First-principles data

With r2SCAN+rVV10, we obtain for Hg3Ga4Se9 (C2) a unit cell volume of 821.1 Å³, a number of formula units Z of 2 and a volume per atom of 25.66 Å³. Calculations on Pb2Sn2Se2STe (Cm, No. 8) with HSE yield a unit cell volume of 466.9 Å³ and a number of atoms in the cell of 16. Calculations on Ti2RuSi (Cmc21) with r²SCAN yield a unit cell volume of 235.0 Å³ and a number of formula units Z of 4. With AM05, we obtain for D022 TaAl3 a unit cell volume of 124.4 Å³ and a number of atoms in the cell of 8. Calculations on Cd3HgS3Te (P1) with SevenNet-l3i5 (machine-learned potential) yield a unit cell volume of 229.8 Å³ and a number of formula units Z of 1. Calculations on LaScPb (I4/mmm, No. 139) with r²SCAN yield a unit cell volume of 364.3 Å³, a number of formula units Z of 4 and a volume per atom of 30.36 Å³. With GGA-PBE, we obtain for In4AlP2As3 (R3m, No. 160) a unit cell volume (hexagonal axes) of 811.6 Å³ and a number of atoms in the cell of 30. Calculations on YBe2VN4 (I-42m, No. 121) with r²SCAN yield a unit cell volume (16 atoms) of 162.2 Å³. With LDA, we obtain for rock salt GeSe a unit cell volume of 168.2 Å³ and a number of atoms in the cell of 8. With r²SCAN, we obtain for ReCo2 (Fd-3m, No. 227) a unit cell volume (Z = 8) of 284.4 Å³ and a volume per atom of 11.85 Å³. Calculations on Rb3Ac2AuS4 (R-3m, No. 166) with r²SCAN yield a unit cell volume (hexagonal axes, 30 atoms) of 1030 Å³. With GGA-PBEsol, we obtain for C54 TiGe2 (Fddd) a unit cell volume of 371.8 Å³ and a number of atoms in the cell of 24. Calculations on CuAu3 (Pm-3m) with GGA-PBE yield a unit cell volume (Z = 1) of 67.12 Å³. With GGA-PBEsol, we obtain for LiAu3 (Pm-3m, No. 221) a unit cell volume of 63.16 Å³ and a number of formula units Z of 1. With HSE, we obtain for AgZn2AlO4 (I-42m, No. 121) a unit cell volume of 195.7 Å³ and a number of atoms in the cell of 16. Calculations on TaPbS2 (P63/mmc, No. 194) with GGA-PBE yield a unit cell volume of 177.2 Å³, a number of formula units Z of 2 and a volume per atom of 22.15 Å³.